1. CsGaS2-mC16: PBE unit cell volume 530.2 Å³, number of atoms in the cell 16